Calculated properties

Formula; Symmetry; System; Functional; E_m [eV]
GaAl3As4; P-43m; Al migration by the interstitial mechanism, charge: 3, path: the easiest; r2SCAN on a learned potential's paths; 1.14